Calculated properties

At the r2SCAN+U level, double perovskite CoSr$_2$TeO$_6$ shows an rms atomic displacement of strontium per Cartesian direction at 298 K of 0.085 angstrom, an rms atomic displacement of cobalt per Cartesian direction at 298 K of 0.070 angstrom, an rms atomic displacement of tellurium per Cartesian direction at 298 K of 0.055 angstrom and an rms atomic displacement of oxygen per Cartesian direction at 298 K of 0.094 angstrom.
At the r²SCAN level, SnBeCu$_2$S$_4$ (I$\bar{4}$2m) shows an rms atomic displacement of copper per Cartesian direction at 298 K of 0.119 angstrom, an rms atomic displacement of beryllium per Cartesian direction at 298 K of 0.099 angstrom, an rms atomic displacement of tin per Cartesian direction at 298 K of 0.088 angstrom and an rms atomic displacement of sulfur per Cartesian direction at 298 K of 0.090 angstrom.
According to r²SCAN, Ru$_2$CaO$_6$ (P$\bar{3}$1m) has an rms atomic displacement of calcium per Cartesian direction at 298 K of 0.087 angstrom, an rms atomic displacement of ruthenium per Cartesian direction at 298 K of 0.068 angstrom and an rms atomic displacement of oxygen per Cartesian direction at 298 K of 0.087 angstrom.
According to r2SCAN+rVV10, ZnBaS$_2$ (Pnma) has an rms atomic displacement of barium per Cartesian direction at 298 K of 0.111 angstrom, an rms atomic displacement of zinc per Cartesian direction at 298 K of 0.103 angstrom and an rms atomic displacement of sulfur per Cartesian direction at 298 K of 0.114 angstrom.
At the r2SCAN+rVV10 level, AuTlCl$_4$ (C2/c) shows an rms atomic displacement of thallium per Cartesian direction at 298 K of 0.193 angstrom, an rms atomic displacement of gold per Cartesian direction at 298 K of 0.147 angstrom and an rms atomic displacement of chlorine per Cartesian direction at 298 K of 0.179 angstrom.
According to r²SCAN, BaZrF6 (P21/c) has an rms atomic displacement of barium per Cartesian direction at 298 K of 0.113 angstrom, an rms atomic displacement of zirconium per Cartesian direction at 298 K of 0.101 angstrom and an rms atomic displacement of fluorine per Cartesian direction at 298 K of 0.128 angstrom.
At the r²SCAN level, TiSrGeO$_5$ (P2$_1$/c) shows an rms atomic displacement of strontium per Cartesian direction at 298 K of 0.093 angstrom, an rms atomic displacement of titanium per Cartesian direction at 298 K of 0.070 angstrom, an rms atomic displacement of germanium per Cartesian direction at 298 K of 0.064 angstrom and an rms atomic displacement of oxygen per Cartesian direction at 298 K of 0.086 angstrom.
According to r²SCAN, Cu$_2$Mg$_2$Ca$_3$P$_4$ (P$\bar{3}$m1) has an rms atomic displacement of calcium per Cartesian direction at 298 K of 0.090 angstrom, an rms atomic displacement of magnesium per Cartesian direction at 298 K of 0.089 angstrom, an rms atomic displacement of copper per Cartesian direction at 298 K of 0.093 angstrom and an rms atomic displacement of phosphorus per Cartesian direction at 298 K of 0.082 angstrom.
According to r²SCAN, NbO$_5$As (P4/n) has an rms atomic displacement of niobium per Cartesian direction at 298 K of 0.064 angstrom, an rms atomic displacement of arsenic per Cartesian direction at 298 K of 0.069 angstrom and an rms atomic displacement of oxygen per Cartesian direction at 298 K of 0.093 angstrom.
According to r2SCAN+U, WCrO$_3$ (P2$_1$/c) has an rms atomic displacement of chromium per Cartesian direction at 298 K of 0.062 angstrom, an rms atomic displacement of tungsten per Cartesian direction at 298 K of 0.055 angstrom and an rms atomic displacement of oxygen per Cartesian direction at 298 K of 0.075 angstrom.
At the r²SCAN level, PbSeO$_4$ (P2$_1$/c) shows an rms atomic displacement of lead per Cartesian direction at 298 K of 0.116 angstrom, an rms atomic displacement of selenium per Cartesian direction at 298 K of 0.094 angstrom and an rms atomic displacement of oxygen per Cartesian direction at 298 K of 0.135 angstrom.
According to r²SCAN, Y4Al2O9 (P21/c) has an rms atomic displacement of yttrium per Cartesian direction at 298 K of 0.067 angstrom, an rms atomic displacement of aluminum per Cartesian direction at 298 K of 0.063 angstrom and an rms atomic displacement of oxygen per Cartesian direction at 298 K of 0.082 angstrom.
At the r²SCAN level, Cu$_3$CsO$_2$ (P$\bar{3}$m1) shows an rms atomic displacement of cesium per Cartesian direction at 298 K of 0.183 angstrom, an rms atomic displacement of copper per Cartesian direction at 298 K of 0.137 angstrom and an rms atomic displacement of oxygen per Cartesian direction at 298 K of 0.146 angstrom.
At the r2SCAN+U level, CrInF$_6$ (R$\bar{3}$) shows an rms atomic displacement of indium per Cartesian direction at 298 K of 0.081 angstrom, an rms atomic displacement of chromium per Cartesian direction at 298 K of 0.077 angstrom and an rms atomic displacement of fluorine per Cartesian direction at 298 K of 0.111 angstrom.
At the r2SCAN+rVV10 level, HgAsP (R3m) shows an rms atomic displacement of mercury per Cartesian direction at 298 K of 0.263 angstrom, an rms atomic displacement of arsenic per Cartesian direction at 298 K of 0.131 angstrom and an rms atomic displacement of phosphorus per Cartesian direction at 298 K of 0.132 angstrom.
According to r²SCAN, RuInSr$_2$O$_6$ (P2$_1$/c) has an rms atomic displacement of strontium per Cartesian direction at 298 K of 0.085 angstrom, an rms atomic displacement of indium per Cartesian direction at 298 K of 0.061 angstrom, an rms atomic displacement of ruthenium per Cartesian direction at 298 K of 0.054 angstrom and an rms atomic displacement of oxygen per Cartesian direction at 298 K of 0.091 angstrom.
At the r2SCAN+U+rVV10 level, CrLiRb$_2$I$_6$ (C2/m) shows an rms atomic displacement of rubidium per Cartesian direction at 298 K of 0.227 angstrom, an rms atomic displacement of lithium per Cartesian direction at 298 K of 0.204 angstrom, an rms atomic displacement of chromium per Cartesian direction at 298 K of 0.138 angstrom and an rms atomic displacement of iodine per Cartesian direction at 298 K of 0.175 angstrom.
According to r²SCAN, W$_2$BaTeO$_9$ (P2$_1$) has an rms atomic displacement of barium per Cartesian direction at 298 K of 0.115 angstrom, an rms atomic displacement of tungsten per Cartesian direction at 298 K of 0.076 angstrom, an rms atomic displacement of tellurium per Cartesian direction at 298 K of 0.081 angstrom and an rms atomic displacement of oxygen per Cartesian direction at 298 K of 0.104 angstrom.
At the r²SCAN level, MnLa$_4$OSe$_6$ (P6$_3$mc) shows an rms atomic displacement of lanthanum per Cartesian direction at 298 K of 0.112 angstrom, an rms atomic displacement of manganese per Cartesian direction at 298 K of 0.122 angstrom, an rms atomic displacement of oxygen per Cartesian direction at 298 K of 0.093 angstrom and an rms atomic displacement of selenium per Cartesian direction at 298 K of 0.107 angstrom.
According to r2SCAN+rVV10, BaC$_2$O$_4$·2H$_2$O (P2$_1$/c) has an rms atomic displacement of barium per Cartesian direction at 298 K of 0.106 angstrom, an rms atomic displacement of hydrogen per Cartesian direction at 298 K of 0.178 angstrom, an rms atomic displacement of carbon per Cartesian direction at 298 K of 0.109 angstrom and an rms atomic displacement of oxygen per Cartesian direction at 298 K of 0.136 angstrom.
According to r²SCAN, Ag$_2$CaSe$_2$ (P$\bar{3}$m1) has an rms atomic displacement of silver per Cartesian direction at 298 K of 0.150 angstrom, an rms atomic displacement of calcium per Cartesian direction at 298 K of 0.112 angstrom and an rms atomic displacement of selenium per Cartesian direction at 298 K of 0.104 angstrom.
According to r²SCAN, Fe$_2$Na$_2$OSe$_2$ (I4/mmm) has an rms atomic displacement of sodium per Cartesian direction at 298 K of 0.124 angstrom, an rms atomic displacement of iron per Cartesian direction at 298 K of 0.103 angstrom, an rms atomic displacement of oxygen per Cartesian direction at 298 K of 0.093 angstrom and an rms atomic displacement of selenium per Cartesian direction at 298 K of 0.093 angstrom.
At the r²SCAN level, Dy2OS2 (Pnma) shows an rms atomic displacement of dysprosium per Cartesian direction at 298 K of 0.077 angstrom, an rms atomic displacement of oxygen per Cartesian direction at 298 K of 0.076 angstrom and an rms atomic displacement of sulfur per Cartesian direction at 298 K of 0.086 angstrom.
According to r²SCAN, B27 HfB has an rms atomic displacement of hafnium per Cartesian direction at 298 K of 0.049 angstrom and an rms atomic displacement of boron per Cartesian direction at 298 K of 0.066 angstrom.